Calculations on CoSiO3 orthopyroxene with HSE06 hybrid DFT yield a theoretical E_g^dir of 4.28 eV.
With r2SCAN+rVV10, we obtain for niobium phosphide (001)/tungsten mononitride (0001) a shortest film–substrate distance of 2.66 Å.
Calculations on H_i in NbS2Br2 [C2/m, #12] with the study of a defect in HSE06 (with r2SCAN+rVV10's lattice and size correction) yield a HSE06 donor ionization energy of 1.58 eV, an acceptor transition level of the defect above the valence band maximum (HSE06) of 1.03 eV, a deepest defect transition level measured from the nearer of the VBM and CBM (HSE06) of 1.03 eV and a formation energy of interstitial H⁺ at the valence band maximum (HSE06, relative to H2 gas) of 1.20 eV.
With HSE06 hybrid DFT, we obtain for the (100) surface plane of Co7Ge3 [C2/m, #12] (12.0 Å film) an average DOS within approximately ±0.2 eV of the Fermi level of 0.233 states/eV per atom, a spin polarisation near the Fermi level of 0.02 % and a maximum local spin moment of 2.099 μB.